Simulation summary

Calculations on ordered Mg0.5Zn0.5Se [P3m1, #156] with SevenNet-l3i5 (machine-learned potential) yield a unit cell volume of 101.7 Å³ and a number of atoms in the cell of 4.
Calculations on BaPtAgSn2 [P4/nmm, #129] with r²SCAN yield a unit cell volume of 253.5 Å³ and a number of formula units Z of 2.
Calculations on ordered Sc0.5Ga0.5N [I41/amd, #141] with GGA-PBEsol yield a unit cell volume of 167.2 Å³ and a number of atoms in the cell of 16.
With r²SCAN, we obtain for Pb2VO4 [I4/mmm, #139] a unit cell volume (Z = 2) of 189.8 Å³.
Calculations on Heusler TiRu2Al with PET-OMAD-S (machine-learned potential) yield a unit cell volume of 218.0 Å³, a number of atoms in the cell of 16 and a volume per atom of 13.62 Å³.
With r²SCAN, we obtain for 2H-ScCuO2 a unit cell volume (Z = 2) of 102.6 Å³ and a volume per atom of 12.83 Å³.
Calculations on Hf6In2N [Fm-3m, #225] with PET-OMat-S (machine-learned potential) yield a unit cell volume of 707.5 Å³ and a number of formula units Z of 4.
With DFT-LDA, we obtain for Cs2HgF4 [I4/mmm, #139] a unit cell volume (Z = 2) of 289.4 Å³ and a volume per atom of 20.67 Å³.
Calculations on LiOsCa2O6 [Fm-3m, #225] with MACE-MPA-0 (machine-learned potential) yield a unit cell volume of 465.5 Å³ and a number of formula units Z of 4.
With r²SCAN, we obtain for RbPr(CO3)2 [C2/c, #15] a unit cell volume of 588.8 Å³, a number of formula units Z of 4 and a volume per atom of 14.72 Å³.
With GGA-PBEsol, we obtain for GeAs [I4mm, #107] a unit cell volume of 79.57 Å³ and a number of atoms in the cell of 4.
Calculations on LuTa3O9 [P21/m, #11] with r²SCAN yield a unit cell volume of 315.6 Å³ and a number of formula units Z of 2.
Calculations on alpha-cristobalite SiO2 with GGA-PBE yield a unit cell volume of 184.3 Å³ and a number of formula units Z of 4.
Calculations on NaCl-type CuO with r²SCAN yield a unit cell volume of 73.63 Å³ and a number of formula units Z of 4.
Calculations on KNa2Ga3Te6 [C2/m, #12] with GGA-PBEsol yield a unit cell volume of 673.2 Å³ and a number of formula units Z of 2.
With r²SCAN, we obtain for Zr2HgGe2Te2 [I4/mmm] a unit cell volume (Z = 2) of 355.0 Å³.
With r²SCAN, we obtain for Au8CuSn2 [C2/m, #12] a unit cell volume of 412.3 Å³ and a number of atoms in the cell of 22.
Calculations on InBN2 [R3m, #160] with PET-OMat-S (machine-learned potential) yield a unit cell volume (hexagonal axes, 12 atoms) of 129.3 Å³ and a volume per atom of 10.77 Å³.
Calculations on Nd2VCrO6 [P4/mmm] with GGA-PBE yield a unit cell volume of 115.2 Å³ and a number of atoms in the cell of 10.
Calculations on La2Ni2In [Pbam, #55] with r²SCAN yield a unit cell volume (20 atoms) of 457.4 Å³ and a volume per atom of 22.87 Å³.
With PET-OMAD-S (machine-learned potential), we obtain for BaGa3In [I4mm, #107] a unit cell volume (Z = 2) of 238.2 Å³.
Calculations on ZrTiCu [P4/nmm, #129] with r²SCAN-L yield a unit cell volume (6 atoms) of 103.6 Å³ and a volume per atom of 17.27 Å³.
With GGA-PBE, we obtain for Zr2N [P42/mnm] a unit cell volume of 97.24 Å³, a number of formula units Z of 2 and a volume per atom of 16.21 Å³.
Calculations on In3GaSe3S [Cm, #8] with PET-OMat-S+D3(BJ) (machine-learned potential) yield a unit cell volume of 436.6 Å³ and a number of formula units Z of 2.
With r²SCAN, we obtain for Bi2O2(BO3) [Cmc21, #36] a unit cell volume of 409.6 Å³, a number of formula units Z of 4 and a volume per atom of 12.80 Å³.
With DFT-LDA, we obtain for KBiSe2 [R3m, #160] a unit cell volume (hexagonal axes, Z = 3) of 344.0 Å³.
With PET-OMat-S (machine-learned potential), we obtain for CoNi2 [C2/m, #12] a unit cell volume of 129.3 Å³, a number of atoms in the cell of 12 and a volume per atom of 10.78 Å³.
Calculations on KCuVN2 [P-4m2, #115] with SevenNet-0 (machine-learned potential) yield a unit cell volume of 76.24 Å³ and a number of formula units Z of 1.
With r²SCAN, we obtain for Sr3Mg2Sn9 [Immm, #71] a unit cell volume of 820.1 Å³ and a number of formula units Z of 2.
With r²SCAN, we obtain for BaYAgS3 [Cmcm, #63] a unit cell volume (24 atoms) of 586.8 Å³ and a volume per atom of 24.45 Å³.
Calculations on Hf3Rh4 [R-3, #148] with r²SCAN yield a unit cell volume (hexagonal axes) of 698.5 Å³ and a number of formula units Z of 6.
With r²SCAN, we obtain for Zr3Sn [Pmmn, #59] a unit cell volume of 179.4 Å³ and a number of atoms in the cell of 8.